Calculated properties

Li6Ir2Zn (P-3m1)
functional: DFT-r2SCAN
unit-cell volume (Z = 1): 116.7 Å³

La₄Zn₂Al (R3̄m, rhombohedral)
functional: DFT-HSE06
unit cell volume (hexagonal axes, 21 atoms): 619.5 Å³

Nd₃DyS₆ (R3̄, rhombohedral)
functional: r²SCAN+rVV10
cell volume V (hexagonal axes): 1653 Å³
number of atoms in the cell: 60
volume per atom: 27.55 Å³

Sc₃Ni₂Ir (P3̄m1, trigonal)
functional: DFT-r2SCAN
volume of the conventional unit cell: 192.1 Å³
number of formula units Z: 2

WBC (P6̄m2, hexagonal)
functional: DFT-r2SCAN
unit-cell volume (Z = 1): 27.46 Å³
volume per atom: 9.153 Å³

GePb8C (R3m)
functional: r²SCAN+rVV10
volume of the unit cell (hexagonal axes): 1027 Å³
number of atoms in the cell: 30

InSbNi₂O₆ (R3, rhombohedral)
functional: DFT-PBEsol
unit cell volume (hexagonal axes): 327.9 Å³
number of atoms in the cell: 30

Cd₄SnGe₃As₈ (C2, monoclinic)
functional: DFT-r2SCAN
cell volume V: 835.1 Å³
number of formula units Z: 2

Li₂AgP (Cmcm, orthorhombic)
functional: MACE-MPA-0 (machine-learned potential)
unit cell volume (Z = 4): 269.7 Å³
volume per atom: 16.86 Å³

Ba₂SrS₃ (P3̄m1, trigonal)
functional: DFT-HSE06
unit cell volume (Z = 1): 186.2 Å³

LiY₃S₃Se₂ (P6̄2m, hexagonal)
functional: DFT-PBEsol
unit cell volume (Z = 1): 302.9 Å³

LiNbO3-type GaFeO₃ (R3c, rhombohedral)
functional: DFT-PBEsol
remark: not the ground state
conventional cell volume (hexagonal axes, 30 atoms): 299.3 Å³

Y₃Ni₃Ge (C2/m, monoclinic)
functional: DFT-r2SCAN
unit cell volume (Z = 4): 538.7 Å³

Zn₂GeO₄ (zinc orthogermanate) (R3̄, rhombohedral)
functional: DFT-r2SCAN
unit cell volume (hexagonal axes): 1681 Å³
number of formula units Z: 18

GdTiO₃ (Pnma, orthorhombic)
functional: r²SCAN+U
conventional cell volume: 237.2 Å³
number of formula units Z: 4
volume per atom: 11.86 Å³

V3WCo2Ge3 (Amm2)
functional: DFT-PBEsol
cell volume: 237.1 Å³
number of formula units Z: 2

Mg₈Sn₇GeAs₁₆ (I4̄, tetragonal)
functional: HSEsol
cell volume: 1706 Å³
number of formula units Z: 2

GeSi₂C₃ (P3m1, trigonal)
functional: rVV10
volume of the unit cell: 73.15 Å³
number of atoms in the cell: 6

MoS₂ (moly disulfide) (P4₂/mnm, tetragonal)
functional: SCAN
unit-cell volume (6 atoms): 110.3 Å³
volume per atom: 18.39 Å³

MnGe₂Se₄ (C2/m, monoclinic)
functional: HSE06+D3
volume of the conventional unit cell (Z = 2): 342.6 Å³

CuCo2Sn2 (Pmma)
functional: DFT-PBEsol
cell volume: 148.7 Å³
number of formula units Z: 2

Mg₃Pt₁₂Si (P4/mmm, tetragonal)
functional: DFT-r2SCAN
conventional cell volume: 239.8 Å³
number of atoms in the cell: 16

Hf₂InC (hafnium indium carbide) (R3m, rhombohedral)
functional: DFT-r2SCAN
cell volume V (hexagonal axes, Z = 3): 211.3 Å³
volume per atom: 17.61 Å³

CmPS₃ (P1̄, triclinic)
functional: r²SCAN+rVV10
unit-cell volume (20 atoms): 493.4 Å³
volume per atom: 24.67 Å³